Simulation summary

Compound & Symmetry & Functional & Result \\
\hline
UThC$_{2}$ & R$\bar{3}$m & r2SCAN meta-GGA & conventional cell volume (hexagonal axes, Z = 3) 202.6 Å³; volume per atom 16.88 Å³ \\
Co6Ga5Al & Cmmm & r2SCAN meta-GGA & volume of the unit cell (Z = 2) 275.0 Å³ \\
hcp hafnium & P6$_{3}$/mmc & PBE+D3 & unit cell volume 43.68 Å³; number of atoms in the cell 2 \\
Al$_{2}$Ag$_{3}$Cu$_{3}$ & P$\bar{6}$2m & DFT (PBEsol) & conventional cell volume 114.2 Å³; number of formula units Z 1 \\
rubidium tantalum niobium oxide Rb$_{2}$TaNbO$_{6}$ & I4mm & r2SCAN meta-GGA & cell volume V 272.2 Å³; number of formula units Z 2 \\
3R-Nb$_{2}$CS$_{2}$ & - & r²SCAN+rVV10 & volume of the unit cell (hexagonal axes, Z = 3) 240.5 Å³ \\
GaCuI$_{2}$ & P$\bar{3}$m1 & HSE06+D3 & unit cell volume 250.5 Å³; number of atoms in the cell 8 \\
GaHf$_{3}$C & Pm$\bar{3}$m & DFT-LDA & unit cell volume (Z = 1) 83.55 Å³ \\